First-principles data

r2SCAN run on Sr2Fe(CN)2 [Ibam] finished: magnetic moment = 0.00 μB/formula unit
r2SCAN+rVV10 run on hafnium vanadium selenide (HfV2Se6) [#12] finished: magnetic moment = 2.23 μB/formula unit
r2SCAN+rVV10 run on SnSbSe [C2/m] finished: magnetic moment = 0.00 μB/formula unit
PBEsol run on Nb2MnPt9 [P4/mmm] (remark: another spin order may be lower) finished: magnetic moment = 5.00 μB/formula unit